First-principles data

Within r²SCAN, ZrSe2 in C2/m, monoclinic is found to have an average distance from the Se site to its 3 nearest neighbors of 2.687 Å.